Simulation summary

PBEsol predicts that zinc tungsten oxide (ZnWO₄) (Pnc2) has a unit cell volume (Z = 2) of 132.2 Å³. HSE12s gives Au₃Si (P6₃/mmc) a unit cell volume of 136.9 Å³, a number of formula units Z of 2 and a volume per atom of 17.11 Å³.